Simulation summary

r2SCAN+D3(BJ)-ATM gives ScZrIn (P63/mmc) a unit-cell volume (Z = 2) of 133.6 Å³. GFN1-xTB (tight binding) gives Ge11Si (Cm) a unit-cell volume of 580.5 Å³, a number of atoms in the cell of 24 and a volume per atom of 24.19 Å³. PET-OMAD-S+D3(BJ) (machine-learned potential) predicts that NbSe2Br2 (C2/m) (remark: doubtful: it relaxed to a cell whose proportions differ from the given one's by over 8%) has a unit cell volume (Z = 4) of 458.0 Å³ and a volume per atom of 22.90 Å³. r2SCAN-L predicts that HfNb3P4 (Pm-3m) has a cell volume of 133.9 Å³ and a number of atoms in the cell of 8. r2SCAN predicts that V$_{4}$NiB$_{4}$H (Imm2) has a volume of the conventional unit cell (20 atoms) of 169.4 Å³ and a volume per atom of 8.470 Å³. PET-OMat-S (machine-learned potential) gives V$_{6}$GeSi (Pm$\bar{3}$) a volume of the unit cell of 106.2 Å³ and a number of formula units Z of 1. Tersoff (force field) gives Ge (I4/mmm) a unit cell volume (8 atoms) of 193.3 Å³. mBEEF gives CuPtSb (F$\bar{4}$3m) a conventional cell volume of 219.9 Å³ and a number of formula units Z of 4.